Computed values

monoclinic RhAg3F6 (space group C2/m, No. 12) was studied in DFT (r2SCAN), where its electron effective mass at 9° from the c axis equals 0.52 m₀, its effective electron mass in the b direction equals 0.64 m₀ and its electron effective mass at 9° from the normal to the bc plane equals 0.68 m₀.
monoclinic CeLaBr5 (space group P21/m, No. 11) was studied in r²SCAN+U, where its effective electron mass in the b direction equals 20 m₀.
triclinic NpFe2CaO6 (space group P1, No. 1) was studied in r²SCAN+U, where its electron effective mass me* at 14° from a equals 17 m₀ and its conduction-band effective mass 14° off the ac-plane normal equals 22 m₀.
Within r²SCAN+rVV10, monoclinic GeO2N (space group Pm, No. 6) is found to have an effective electron mass in the b direction of 0.36 m₀ and a me* along a of 0.76 m₀.